First-principles data

GGA-PBEsol gives tetragonal W2Al3 in P4/m a volume of the unit cell (10 atoms) of 150.0 Å³.